## Ag7SnTe6 [R3]
r2SCAN+rVV10 results
partial DOS of Ag 4d states at EF per eV and Ag atom: 0.14
partial DOS of Sn 5s states at EF per eV and Sn atom: 0.22
partial DOS of Sn 5p states at EF per eV and Sn atom: 0.12
partial DOS of Te 5s states at EF per eV and Te atom: 0.010
partial DOS of Te 5p states at EF per eV and Te atom: 0.76